Simulation summary

Within DFT-LDA, Y₂AlGe₂ (Immm, orthorhombic) is found to have a M_tot of 0.00 μB per formula unit.
Hf₂(CN₂)N₂ (P3̄m1, trigonal) was studied in HSE06 hybrid DFT, where its total magnetic moment equals 0.00 μB per formula unit.
SrLa3ZnNiO8 (P4mm) was studied in r²SCAN+U (remark: the magnetic order is undecided), where its magnetic moment per formula unit equals 1.37 μB.
Within r²SCAN+rVV10, Cs₃Cl₂ (R3̄m, rhombohedral) is found to have a net magnetic moment of 0.00 μB per formula unit.